Simulation summary

DFT-r2SCAN gives FeRhIr2 (I4/mmm) a theoretical band gap of 0.0 eV.
r2SCAN + SOC predicts that LiGe (I4_1/a) (remark: The undoped crystal's own electrons and holes change the coefficient by 10 μV/K or more up to 10²⁰ per cm³ at 300 K, up to 10²⁰ at 600 K and up to 10²⁰ at 900 K, and the second set's often at heavier doping and lower temperature too. Those values, of which some even have their sign reversed, hang on the overlap, and on giving electrons and holes the same relaxation time. r2SCAN can close a real gap. HSE06 gives these bands no gap) has a undoped carriers of each sign (300 K) of 1.5e+20 per cm³, a undoped carriers of each sign (600 K) of 1.8e+20 per cm³ and a undoped carriers of each sign (900 K) of 2.5e+20 per cm³.
DFT-HSE06 predicts that In2F3 (C2/m) has a theoretical band gap of 1.6 eV.
DFT-r2SCAN predicts that V4NiS8 (C2/m) has a nearest neighbours (V–S) of 2.31 Å and a nearest neighbours (Ni–S) of 2.40 Å.
r2SCAN + SOC predicts that hole carriers in BaAs2F8 (C2/m) has a Seebeck coefficient at 900 K (doping 1e+18 per cm³) of 826 μV/K, a Seebeck coefficient at 900 K (doping 1e+19 per cm³) of 628 μV/K, a Seebeck coefficient at 900 K (doping 1e+20 per cm³) of 429 μV/K and a Seebeck coefficient at 900 K (doping 1e+21 per cm³) of 233 μV/K.
DFT-PBEsol gives Sn3Pb3S2Se4 (P-3m1) a lowest optical phonon at the zone centre (negative if imaginary) of 31.59 cm⁻¹.
r2SCANh gives TiPoO4 (Cmc21) a theoretical least direct gap of 4.01 eV, a theoretical band gap with spin-orbit coupling of 3.65 eV, a density of 7.07 g/cm³ and an energy above competing phases of 32 meV/atom.
r2SCAN+rVV10 predicts that C30H16CuN6O2 (P-1) has an other spins edge below the valence band top of 0.06 eV and an other spins edge above the conduction band bottom of 0.01 eV.
HSE06 + SOC predicts that Ge3Te2Se (P3m1) has a undoped Seebeck coefficient (600 K) of -140 μV/K and a undoped Seebeck coefficient (900 K) of -121 μV/K.
DFT-PBEsol predicts that Al2CuRu2 (I4mm) has a density of states within about 0.4 eV of the Fermi level of 0.879 states/eV per atom.
DFT-r2SCAN gives CuPd15Fe4 (P4/mmm) an electrons per atom (filled shells, Fe 3d) of 6.3, a band centre from the Fermi level (filled shells, Fe 3d) of -4.08 eV, an electrons per atom (filled shells, Pd 4d) of 9.3, a band centre from the Fermi level (filled shells, Pd 4d) of -2.92 eV, an electrons per atom (filled shells, Cu 3d) of 9.8 and a band centre from the Fermi level (filled shells, Cu 3d) of -2.11 eV.
r2SCAN+rVV10 shifted to the HSE06 gap gives NpCuCsTe3 (Cmcm) a theoretical onset above band gap of 0.24 eV, an onset of direct absorption at 10 per μm of 1.79 eV, a direct absorption at 589 nm of 22 per μm and an efficiency of an ideal solar cell 0.5 μm thick by direct absorption of 25.7 %.
r2SCAN+rVV10 gives AuHg2KCl8 (P-1) an electrons per atom (filled shells, K 3p) of 6.0, a band centre from the valence band top (filled shells, K 3p) of -11.58 eV, an electrons per atom (filled shells, Hg 5d) of 9.9, a band centre from the valence band top (filled shells, Hg 5d) of -5.45 eV, an electrons per atom (filled shells, Au 5d) of 9.0 and a band centre from the valence band top (filled shells, Au 5d) of -3.56 eV.
HSE06+D3(BJ) predicts that Bi2Li2O2SSe (P4mm) (remark: doubtful) has a hole mass (harmonic mean over directions) of 0.728 m_e.
DFT-r2SCAN predicts that a P-on-Sn substitution in O66.67Sn33.33 glass (mean value for the sites sampled) (remark: the same calculation in HSE06 failed its lab check; a learned potential made the glass; only 2 of 6 sites gave a value) has a transition level above valence band (+1/-1) of 1.88 eV.
DFT-r2SCAN gives IrRhCr2 (Cmmm) a Curie Weiss temperature of -943 K.
DFT-r2SCAN predicts that In8Ag3Sr3 (Immm) has a nearest neighbours (Ag–In) of 2.92 Å, a nearest neighbours (Sr–Ag) of 3.38 Å and a nearest neighbours (Sr–In) of 3.46 Å.
r2SCANh gives PdCuO3 (Cmmm) a theoretical band gap of 1.0 eV.
DFT-r2SCAN predicts that BiNi (100) (Cmcm) (9.2 Å thin film) (remark: doubtful) has a density of states within about 0.2 eV of the Fermi level of 0.566 states/eV per atom.
DFT-r2SCAN predicts that YMgCu2Si2 (P-3m1) has a unscreened plasma energy of free electrons of 4.94 eV, a least unscreened plasma energy over polarisations of 4.74 eV, a lowest plasmon of 15.07 eV, a sunlight absorbed by an opaque piece of 48 %, a daylight through a 10 nm film of 31 % and a width of hyperbolic range of 0.00 eV.
PET-OMAD-S (machine-learned potential) gives KRbC2 (P-1) a bulk modulus of 16 GPa.
DFT-HSE06 predicts that V4O7F5 (P1) has a theoretical band gap of 2.6 eV.
DFT-HSE06 gives PbLiCa (I4/mmm) a lowest optical phonon at the zone centre (negative if imaginary) of 38.48 cm⁻¹.
DFT-r2SCAN gives Y4ZnSeS2 (P2/m) a unscreened plasma energy of free electrons of 2.90 eV, a least unscreened plasma energy over polarisations of 2.58 eV, a lowest plasmon of 14.93 eV, a plasmonic quality −ε1/ε2 at 633 nm of 0.25, a sunlight absorbed by an opaque piece of 50 % and a daylight through a 10 nm film of 44 %.
r2SCAN+U gives NaMnC2O6 (P-1) a largest atomic moment of 3.43 μB, a magnetisation of 0.00 T and a lead of parallel spins over the best other order of -8 meV per magnetic atom.
r2SCAN+rVV10 gives BS2 (P2_1/c) (remark: without LO-TO splitting) a highest zone-center phonon of 1009 cm⁻¹.
DFT-r2SCAN gives FeRbS2 (C2/c) a mean spins with what they induce (Fe) of 4.12 μB.
DFT-HSE06 gives LiCs2NF6 (Fm-3m) (at 6 GPa) a theoretical smallest direct gap of 4.368 eV.
DFT-r2SCAN gives ScGe (Immm) a mean interband ε2 from 800 to 2500 nm of 32.
DFT-r2SCAN predicts that Ba4N12Te (R-3) has a mean Bader basin volume (Ba) of 27.5 Å³, a mean Bader basin volume (N) of 14.2 Å³ and a mean Bader basin volume (Te) of 58.8 Å³.
r2SCAN+rVV10 predicts that C30H28N2O4S4 (P-1) has a mean Bader basin volume (C) of 9.2 Å³, a mean Bader basin volume (H) of 6.6 Å³, a mean Bader basin volume (O) of 18.2 Å³, a mean Bader basin volume (N) of 11.6 Å³ and a mean Bader basin volume (S) of 24.4 Å³.
DFT-r2SCAN gives delafossite ScAgO2 (evaluated at temperature T = 300 K) a lattice thermal conductivity (a) of 21 W/(m K), a lattice thermal conductivity (b) of 21 W/(m K) and a lattice thermal conductivity (c) of 30 W/(m K).